First-principles data

ScMg3Rh3 in Cmmm by r2SCAN => ε2^inter(0.5 eV) 40, ε2^inter(0.75 eV) 29, ε2^inter(1 eV) 16, ε2^inter(1.25 eV) 14, ε2^inter(1.5 eV) 20, ε2^inter(2 eV) 16
Ag2AlPdY4 in R-3m, no. 166 by r2SCAN => ε2^inter(0.5 eV) 64, ε2^inter(0.75 eV) 45, ε2^inter(1 eV) 29, ε2^inter(1.25 eV) 18, ε2^inter(1.5 eV) 12, ε2^inter(2 eV) 9.8
Cu2HfIn2Pt2Zr in P-4m2, no. 115 by r2SCAN => ε2^inter(3 eV) 15, ε2^inter(5 eV) 14
CaCu2Ga5 in Immm by r2SCAN => ε2^inter(3 eV) 13, ε2^inter(5 eV) 5.2
Ca3Mg4Sc in P4/mmm, no. 123 by r2SCAN => ε2^inter(0.5 eV) 45, ε2^inter(0.75 eV) 22, ε2^inter(1 eV) 18, ε2^inter(1.25 eV) 13, ε2^inter(1.5 eV) 10, ε2^inter(2 eV) 9.1
BiMg2Sc in P4/mmm, no. 123 by r2SCAN => ε2^inter(3 eV) 14, ε2^inter(5 eV) 6.9
FeCo4 in I4/mmm by r2SCAN => ε2^inter(0.5 eV) 70, ε2^inter(0.75 eV) 27, ε2^inter(1 eV) 19, ε2^inter(1.25 eV) 9.3, ε2^inter(1.5 eV) 8.2, ε2^inter(2 eV) 13
Ga2PtSc8 in C2/m, no. 12 by r2SCAN => ε2^inter(0.5 eV) 56, ε2^inter(0.75 eV) 42, ε2^inter(1 eV) 37, ε2^inter(1.25 eV) 30, ε2^inter(1.5 eV) 27, ε2^inter(2 eV) 16
Ir3YZn2 in P6/mmm, no. 191 by r2SCAN => ε2^inter(0.5 eV) 66, ε2^inter(0.75 eV) 49, ε2^inter(1 eV) 46, ε2^inter(1.25 eV) 48, ε2^inter(1.5 eV) 43, ε2^inter(2 eV) 19
GaMg4Pd3 in P4/mmm, no. 123 by r2SCAN => ε2^inter(0.5 eV) 119, ε2^inter(0.75 eV) 59, ε2^inter(1 eV) 30, ε2^inter(1.25 eV) 18, ε2^inter(1.5 eV) 15, ε2^inter(2 eV) 12
Mg5SrZn3 in Cmcm, no. 63 by r2SCAN => ε2^inter(0.5 eV) 137, ε2^inter(0.75 eV) 70, ε2^inter(1 eV) 39, ε2^inter(1.25 eV) 28, ε2^inter(1.5 eV) 25, ε2^inter(2 eV) 16
Pd4Te in Fdd2, no. 43 by r2SCAN => ε2^inter(0.5 eV) 77, ε2^inter(0.75 eV) 59, ε2^inter(1 eV) 45, ε2^inter(1.25 eV) 31, ε2^inter(1.5 eV) 24, ε2^inter(2 eV) 21
AlMoSi in P3212, no. 153 by r2SCAN => ε2^inter(0.5 eV) 25, ε2^inter(0.75 eV) 9.4, ε2^inter(1 eV) 15, ε2^inter(1.25 eV) 15, ε2^inter(1.5 eV) 16, ε2^inter(2 eV) 13
Mg17Sr2 in R-3m, no. 166 by r2SCAN => ε2^inter(3 eV) 3.7, ε2^inter(5 eV) 0.93
PPd6Sn2 in P-62m, no. 189 by r2SCAN => ε2^inter(3 eV) 11, ε2^inter(5 eV) 7.5
Cu4In2MnSc in P4/mmm, no. 123 by r2SCAN => ε2^inter(3 eV) 13, ε2^inter(5 eV) 7.8